First-principles data

- Cs3Be2PaO6 (cesium beryllium protactinium oxide) [P-3m1]: r²SCAN hydrostatic bulk modulus 44.1 GPa
- 2H-SnS2 [P-3m1], niobium replacing tin (Nb_Sn): HSE06 transition level above valence band (+1/0) 1.28 eV, transition level below conduction band (+1/0) 1.11 eV
- C10H8BrN3O2 [P21/m], ε_biax = -2% in the (001) plane: rVV10 (remark: doubtful) electron effective mass 6.99 m_e
- AlB4P3As2 [R3m]: PBEsol (remark: without LO-TO splitting) highest zone-center phonon 760 cm-1